DFT results

formula & symmetry & functional & elastic modulus c$_{44}$ [GPa] & elastic modulus c$_{55}$ [GPa] & elastic modulus c$_{66}$ [GPa] \\
\hline
Cs$_2$ZnH$_4$ & Pnma & r²SCAN & 10.2 & 10.2 & 9.6 \\